{"formula": "manganese metavanadate(010) surface", "sg": "No. 15", "case": "top layer 2 O, then MnV₂", "xc": "r²SCAN+U", "O surface-atom displacement along the outward normal, referenced to the slab center [Å]": 0.04}